## Cs2Ni2As2O3(AsO4)2 (P1)
r2SCAN+U results
cell volume V (Z = 1): 338.4 Å³
volume per atom: 17.81 Å³

## BaPr2NiO5 (Immm)
DFT-r2SCAN results
cell volume V (Z = 2): 271.4 Å³

## LaRuGeSi (P21/m)
DFT-HSE06 results
cell volume V (Z = 2): 155.7 Å³
volume per atom: 19.47 Å³

## In2SiGeO7 (Cm)
DFT-PBEsol results
cell volume V: 274.5 Å³
number of formula units Z: 2

## Lu2PBi (R-3m)
MACE-MPA-0 (machine-learned potential) results
cell volume V (hexagonal axes, Z = 3): 299.1 Å³
volume per atom: 24.92 Å³

## Pb2CoVO5 (Pnma)
r2SCAN+U results
cell volume V: 479.2 Å³
number of atoms in the cell: 36

## IrRuGe (P-62m)
r2SCAN+SOC results
cell volume V: 131.2 Å³
number of atoms in the cell: 9
volume per atom: 14.57 Å³

## La2CH2 (I-4m2)
DFT-r2SCAN results
cell volume V (10 atoms): 263.3 Å³

## Ca2NBr (calcium nitride bromide) (R-3m)
r2SCAN+rVV10 results
cell volume V (hexagonal axes, Z = 3): 240.8 Å³

## Sn3CdZn2O6 (P3m1)
DFT-r2SCAN results
cell volume V (Z = 1): 197.5 Å³

## Ta2NbBi (I4/mmm)
r2SCAN+rVV10 results
cell volume V (Z = 4): 347.7 Å³

## BiScO3 (Pm-3m)
SevenNet-l3i5+D3(BJ) (machine-learned potential) results
cell volume V: 66.18 Å³
number of atoms in the cell: 5

## CaTlSCl (R3m)
DFT (LDA) results
cell volume V (hexagonal axes): 307.7 Å³
number of formula units Z: 3

## Ba2AgAuBi2 (P-6m2)
SevenNet-0 (machine-learned potential) results
cell volume V (Z = 1): 205.3 Å³

## Ga7PAs6 (R3m)
r2SCAN+D4 results
cell volume V (hexagonal axes, 42 atoms): 928.3 Å³

## MgCdSSe (P3m1)
DFT-r2SCAN results
cell volume V: 102.8 Å³
number of formula units Z: 1

## RuB (P-6m2)
DFT-r2SCAN results
cell volume V: 20.20 Å³
number of formula units Z: 1
volume per atom: 10.10 Å³

## HfTiSiGe (P2_1/m)
DFT-PBEsol results
cell volume V (8 atoms): 129.4 Å³
volume per atom: 16.17 Å³

## Mg(OH)Br (magnesium hydroxybromide) (P3m1)
DFT-r2SCAN results
cell volume V: 57.20 Å³
number of atoms in the cell: 4

## Mg3CdS4 (P-43m)
revPBE+D3(BJ) results
cell volume V (8 atoms): 182.6 Å³

## CuAsS (P-3m1)
DFT-PBEsol results
cell volume V (6 atoms): 112.8 Å³

## BiPSTe2 (R3m)
MACE-MPA-0+D3(BJ) (machine-learned potential) results
cell volume V (hexagonal axes, 15 atoms): 420.2 Å³

## TiNBr (R-3m)
rev-vdW-DF2 results
cell volume V (hexagonal axes, Z = 6): 291.5 Å³
volume per atom: 16.20 Å³

## ZrSi (zirconium monosilicide) (Cmmm)
DFT-r2SCAN results
cell volume V (Z = 2): 73.09 Å³
volume per atom: 18.27 Å³